When Si-site As in Ba3SiO5 (space group I4/mcm) (in the growth that favours it most) is calculated with r2SCAN with HSE06 band edges (remark: further charges may be stable), the formation energy with Fermi level at valence band top (charge +1) is -1.92 eV, the formation energy with Fermi level at valence band top (charge 0) is 1.47 eV and the formation energy with Fermi level at valence band top (charge -1) is 4.11 eV. When Pa2Np2S7 (space group Cm) is calculated with DFT-r2SCAN, the electron mass (along b) is 0.93 m_e and the electron mass (along c) is 4.1 m_e. We ran DFT-r2SCAN on BiCd2HfO6 (space group R3) and found that its net spin moment (with spin-orbit coupling) is 0.91 μB per formula unit. We ran r2SCAN+rVV10 on Y4TaN5 (space group I4) and found that its bulk modulus is 171 GPa. We ran PBEsol on HSE06 bands + SOC on holes in MgTe (space group F-43m) and found that its highest phonon energy is 36 meV. We ran r2SCAN+rVV10 and r2SCAN on Ba2TiSe4 (space group P21/m) and found that its electron Frohlich coupling is 3.64, its electron polaron binding is 63 meV, its electron polaron mass is 4.2 m_e, its hole Frohlich coupling is 3.18, its hole polaron binding is 56 meV and its mean longitudinal polar phonon is 16 meV. We ran r2SCAN+rVV10 on Mn2PS6 (space group P-31m) and found that its net moment is 0.00 μB per atom. We ran r2SCAN+U ΔSCF, scaled to measurement on GdLu2H3O3 (space group I-4m2) and found that its estimated energy of Ce³⁺'s lowest 4f-5d absorption is 2.27 eV. We ran DFT-r2SCAN on Ti2W5(10-11) surface (space group R-3m) (top layer Ti, then W) and found that its tensile surface stress averaged over directions is 2.3 N/m. We ran mBEEF on a neutral Hf vacancy in Hf3ZrC4 (space group Pm-3m) (32-atom cell, from the pure elements) (remark: doubtful: it includes the strain energy of another functional's geometry) and found that its defect formation energy is 9.27 eV. We ran PET-OMAD-S (machine-learned potential) on IrCuZn4 (space group P4/mmm) and found that its lowest optical phonon at the zone centre (negative if imaginary) is 57.47 cm⁻¹. We ran DFT-r2SCAN on BaPt2In2 (space group I4/mmm) and found that its colour CIELAB (L*) is 74, its colour CIELAB (a*) is 10, its colour CIELAB (b*) is -1 and its colour CIELAB (C*) is 10. When NiRuIr3 (space group P21/m) is calculated with DFT-r2SCAN, the field gradient Vzz (Ni) is -0.48 ×10²¹ V/m², the quadrupole coupling size (Ni) is 1.87 MHz, the highest NQR line (Ni) is 0.943 MHz, the field gradient Vzz (Ru) is 2.01 ×10²¹ V/m² and the field gradient's asymmetry (Ru) is 0.33. When a neutral Y vacancy (site 1 of 2) in Y2ScInN4 (space group C2/m) (32-atom cell, from the pure elements) is calculated with DFT-HSE06 (remark: doubtful: it includes the strain energy of another functional's geometry), the defect formation energy is 10.59 eV. When negative charge carriers (e⁻) in Tl2Hg2PdCl8 (space group C2/m) is calculated with HSE06 + SOC, the highest power factor over relaxation time (300 K) is 15 ×10¹⁰ W/(m K² s), the highest power factor over relaxation time (600 K) is 19 ×10¹⁰ W/(m K² s) and the highest power factor over relaxation time (900 K) is 21 ×10¹⁰ W/(m K² s). We ran r2SCAN + SOC on β-InSe (space group P63/mmc) (remark: The undoped crystal's own electrons and holes change the coefficient by 10 μV/K or more up to 10¹⁸ per cm³ at 900 K, and the second set's often at heavier doping and lower temperature too. Those values hang on the gap, and on giving electrons and holes the same relaxation time. r2SCAN usually makes a gap too narrow. HSE06 gives these bands a gap of 1.18 eV) and found that its undoped Seebeck coefficient (600 K) is -319 μV/K and its undoped Seebeck coefficient (900 K) is -233 μV/K.